We ran HSE06+D3 on rhombohedral Ag2 Cl6 Li1 P1 [R3] and found that its cell volume V (hexagonal axes) is 993.6 Å³ and its number of formula units Z is 3. We ran PBE+D3 on alpha-iron tetraphosphide and found that its cell volume V is 420.6 Å³ and its number of formula units Z is 6. We ran HSE06 on AlB2-type chromium diboride and found that its cell volume V (3 atoms) is 23.85 Å³ and its volume per atom is 7.949 Å³. We ran SevenNet-0 (machine-learned potential) on monoclinic Ge3 Si5 V2 W2 [Pm] and found that its cell volume V is 167.2 Å³ and its number of atoms in the cell is 12. When orthorhombic Hf1 Nb2 O8 Zr1 [C222] is calculated with SevenNet-l3i5 (machine-learned potential), the cell volume V (24 atoms) is 339.1 Å³. We ran r²SCAN on rhombohedral Al1 Ga1 In5 N7 [R3m] and found that its cell volume V (hexagonal axes) is 485.9 Å³ and its number of atoms in the cell is 42. We ran r²SCAN on monoclinic Ga1 Na5 Sn2 [P2₁/m] and found that its cell volume V is 485.8 Å³, its number of formula units Z is 2 and its volume per atom is 30.36 Å³. When TiNiSi-type YPdAl is calculated with r²SCAN, the cell volume V is 237.7 Å³ and the number of formula units Z is 4. We ran r²SCAN on tetragonal La1 Sb1 Y1 [P4/nmm] and found that its cell volume V is 188.6 Å³, its number of atoms in the cell is 6 and its volume per atom is 31.44 Å³. When monoclinic Au1 Cu5 Sn6 [C2/m] is calculated with PBE, the cell volume V (24 atoms) is 482.2 Å³ and the volume per atom is 20.09 Å³. When hexagonal barium monoxide [P6₃/mmc] is calculated with PBEsol, the cell volume V (4 atoms) is 96.48 Å³. We ran PBEsol on YLuTa2O8 [P2] and found that its cell volume V (12 atoms) is 142.0 Å³. We ran SOGGA on rhombohedral Pb2 Se1 Te1 [R3m] and found that its cell volume V (hexagonal axes) is 370.3 Å³ and its number of formula units Z is 3. When rhombohedral Ga3 In1 Ni4 [R3̄m] is calculated with r²SCAN, the cell volume V (hexagonal axes) is 308.5 Å³ and the number of formula units Z is 3. We ran BEEF-vdW on orthorhombic Al2 Cu1 P1 Se2 [F222] and found that its cell volume V is 528.8 Å³ and its number of atoms in the cell is 24. We ran r²SCAN on hexagonal Ge2 P1 Ta6 [P6̄2m] and found that its cell volume V (9 atoms) is 146.7 Å³.